First-principles data

Within r2SCAN, Ti6Pd5Au in Immm (remark: metallic, and in good metals electrons carry most of the heat) is found to have a B/G ratio of 2.53, a longitudinal elastic wave velocity (v_l) of 5.26 km s⁻¹, a sound velocity v_T (shear mode) of 2.68 km s⁻¹, an average acoustic velocity of 3.00 km s⁻¹, a Debye temp. of 357 K and a κ_L,min of 0.94 W/m-K.
Within r2SCAN+U, BaVO3 in Pm-3m is found to have a B/G ratio of 2.01, a longitudinal elastic wave velocity (v_l) of 6.80 km s⁻¹, a sound velocity v_T (shear mode) of 3.72 km s⁻¹, an average acoustic velocity of 4.15 km s⁻¹, a Debye temp. of 536 K and a κ_L,min of 1.5 W/m-K.
Within r2SCAN, AgGeTaO5 in C2/c is found to have a B/G ratio of 2.57, a longitudinal elastic wave velocity (v_l) of 4.70 km s⁻¹, a sound velocity v_T (shear mode) of 2.38 km s⁻¹, an average acoustic velocity of 2.66 km s⁻¹, a Debye temp. of 336 K and a κ_L,min of 0.94 W/m-K.
Within r2SCAN+rVV10, tetragonal Rb2TeBr6 is found to have a B/G ratio of 2.87, a longitudinal elastic wave velocity (v_l) of 2.38 km s⁻¹, a sound velocity v_T (shear mode) of 1.16 km s⁻¹, an average acoustic velocity of 1.31 km s⁻¹, a Debye temp. of 120 K and a κ_L,min of 0.25 W/m-K.
Y4AuPSe2 in P2/m was studied in r2SCAN (remark: metallic, and in good metals electrons carry most of the heat), where its B/G ratio equals 2.05, its longitudinal elastic wave velocity (v_l) equals 4.51 km s⁻¹, its sound velocity v_T (shear mode) equals 2.45 km s⁻¹, its average acoustic velocity equals 2.73 km s⁻¹, its Debye temp. equals 281 K and its κ_L,min equals 0.62 W/m-K.
Within r2SCAN, Pd12MgLa3 in P4/mmm (remark: metallic, and in good metals electrons carry most of the heat) is found to have a B/G ratio of 2.95, a longitudinal elastic wave velocity (v_l) of 4.20 km s⁻¹, a sound velocity v_T (shear mode) of 2.03 km s⁻¹, an average acoustic velocity of 2.28 km s⁻¹, a Debye temp. of 260 K and a κ_L,min of 0.68 W/m-K.
Within r2SCAN+U, Ni5O4(AsO4)2 in C2 is found to have a B/G ratio of 1.85, a longitudinal elastic wave velocity (v_l) of 6.10 km s⁻¹, a sound velocity v_T (shear mode) of 3.42 km s⁻¹, an average acoustic velocity of 3.81 km s⁻¹, a Debye temp. of 515 K and a κ_L,min of 1.5 W/m-K.
Within r2SCAN+rVV10, α-PbSnF4 in P4/nmm is found to have a B/G ratio of 2.80, a longitudinal elastic wave velocity (v_l) of 2.80 km s⁻¹, a sound velocity v_T (shear mode) of 1.38 km s⁻¹, an average acoustic velocity of 1.54 km s⁻¹, a Debye temp. of 184 K and a κ_L,min of 0.49 W/m-K.
Within r2SCAN, Nb3ZnC in Cmcm (remark: metallic, and in good metals electrons carry most of the heat) is found to have a B/G ratio of 2.16, a longitudinal elastic wave velocity (v_l) of 6.33 km s⁻¹, a sound velocity v_T (shear mode) of 3.39 km s⁻¹, an average acoustic velocity of 3.78 km s⁻¹, a Debye temp. of 458 K and a κ_L,min of 1.2 W/m-K.
Within r2SCAN+rVV10, VTaAg6S8 in P-4m2 is found to have a B/G ratio of 2.70, a longitudinal elastic wave velocity (v_l) of 2.99 km s⁻¹, a sound velocity v_T (shear mode) of 1.49 km s⁻¹, an average acoustic velocity of 1.67 km s⁻¹, a Debye temp. of 166 K and a κ_L,min of 0.37 W/m-K.
WPdBaO6 in P312 was studied in r2SCAN, where its B/G ratio equals 2.65, its longitudinal elastic wave velocity (v_l) equals 4.78 km s⁻¹, its sound velocity v_T (shear mode) equals 2.40 km s⁻¹, its average acoustic velocity equals 2.69 km s⁻¹, its Debye temp. equals 323 K and its κ_L,min equals 0.87 W/m-K.
Within r2SCAN, Cu4Pt3Ni in Immm (remark: metallic, and in good metals electrons carry most of the heat) is found to have a B/G ratio of 2.90, a longitudinal elastic wave velocity (v_l) of 4.50 km s⁻¹, a sound velocity v_T (shear mode) of 2.19 km s⁻¹, an average acoustic velocity of 2.46 km s⁻¹, a Debye temp. of 311 K and a κ_L,min of 0.90 W/m-K.
CrCu2Ba2F12 in P-1 was studied in r2SCAN+U, where its B/G ratio equals 2.28, its longitudinal elastic wave velocity (v_l) equals 4.57 km s⁻¹, its sound velocity v_T (shear mode) equals 2.41 km s⁻¹, its average acoustic velocity equals 2.69 km s⁻¹, its Debye temp. equals 339 K and its κ_L,min equals 0.94 W/m-K.
Sr2Ru2Ge2C in C2/m was studied in r2SCAN (remark: metallic, and in good metals electrons carry most of the heat), where its B/G ratio equals 1.62, its longitudinal elastic wave velocity (v_l) equals 4.38 km s⁻¹, its sound velocity v_T (shear mode) equals 2.55 km s⁻¹, its average acoustic velocity equals 2.83 km s⁻¹, its Debye temp. equals 308 K and its κ_L,min equals 0.71 W/m-K.
ZnAuLa2Ge2 in Pmm2 was studied in r2SCAN (remark: metallic, and in good metals electrons carry most of the heat), where its B/G ratio equals 1.65, its longitudinal elastic wave velocity (v_l) equals 4.30 km s⁻¹, its sound velocity v_T (shear mode) equals 2.49 km s⁻¹, its average acoustic velocity equals 2.76 km s⁻¹, its Debye temp. equals 286 K and its κ_L,min equals 0.63 W/m-K.
Within r2SCAN, Pd2NiCoAs2 in Ibam (remark: metallic, and in good metals electrons carry most of the heat) is found to have a B/G ratio of 5.37, a longitudinal elastic wave velocity (v_l) of 4.66 km s⁻¹, a sound velocity v_T (shear mode) of 1.80 km s⁻¹, an average acoustic velocity of 2.04 km s⁻¹, a Debye temp. of 253 K and a κ_L,min of 0.79 W/m-K.